| Formula | Space group | Functional | net spin moment [μ_B/atom] |
|---|---|---|---|
| HfHgZn | P63/mmc | r²SCAN | 0.00 |